Computed values

formula	symmetry	method	remark	result
MgHg2Se2S	Cmc2_1	HSE	-	cell volume V (Z = 4) 649.9 Å³
ZrNbVGe6	P2	GGA-PBEsol	-	volume of the unit cell 143.3 Å³; number of atoms in the cell 9; volume per atom 15.92 Å³
NiCu	P-6m2	GGA-PBEsol	-	conventional cell volume 21.59 Å³; number of formula units Z 1; volume per atom 10.80 Å³
Zr5RuRh2	Pbam	r²SCAN	-	cell volume (Z = 2) 299.0 Å³
Mg3Cl5F	P31m	r²SCAN+rVV10	-	cell volume V 189.3 Å³; number of atoms in the cell 9
ZrPd2NiGe2	P-4m2	GGA-PBEsol	-	cell volume V 95.81 Å³; number of formula units Z 1
Rb7Au4H	C2/m	r²SCAN	-	volume of the unit cell (Z = 2) 946.6 Å³
KCu2SbSe4	I-42m	HISS	doubtful: it relaxed to a cell whose proportions differ from the given one's by over 8%	cell volume 423.1 Å³; number of atoms in the cell 16
K2SrNpO4	P2/m	r²SCAN+U	-	unit cell volume (8 atoms) 140.7 Å³
rocksalt ZnS	-	GGA-PBEsol	-	unit cell volume 126.6 Å³; number of formula units Z 4
HMnOI	Cmc2_1	GGA-PBEsol	-	unit cell volume 255.0 Å³; number of atoms in the cell 16; volume per atom 15.94 Å³
chalcopyrite CuAlSe2	I-42d	PET-OMat-S (machine-learned potential)	-	unit cell volume 354.6 Å³; number of formula units Z 4
PtPd2NiSi4	P4mm	MACE-MPA-0 (machine-learned potential)	-	conventional cell volume 109.4 Å³; number of formula units Z 1
Zn4STe3	R3m	rMS-RPBEl	-	unit cell volume (hexagonal axes, 24 atoms) 643.4 Å³
TlCrCl3	Cmcm	GGA-PBE	-	cell volume (Z = 4) 553.2 Å³; volume per atom 27.66 Å³
Ga5P3As2	R3m	GGA-PBEsol	-	unit-cell volume (hexagonal axes, 30 atoms) 632.6 Å³
In2GaPSb2	Imm2	MACE-MPA-0 (machine-learned potential)	-	cell volume V 366.0 Å³; number of atoms in the cell 12
VOCl3	Aem2	rev-vdW-DF2	-	volume of the unit cell 539.3 Å³; number of atoms in the cell 20
Rh2ZnGa	Fm-3m	r²SCAN	-	volume of the unit cell (Z = 4) 213.3 Å³; volume per atom 13.33 Å³
TiNi2Si	P6_3/mmc	AM05	-	cell volume V 97.45 Å³; number of atoms in the cell 8; volume per atom 12.18 Å³
Sc3NiGe2	Pnma	r²SCAN	-	conventional cell volume 445.4 Å³; number of formula units Z 4
YCrO3	Pnma	HSE	-	volume of the unit cell (Z = 4) 217.2 Å³
SmHS	P63/mmc	r²SCANh	-	unit cell volume 97.08 Å³; number of atoms in the cell 6
InGaSe2	P4/mmm	PBEsol+D3(BJ)	-	conventional cell volume 86.19 Å³; number of atoms in the cell 4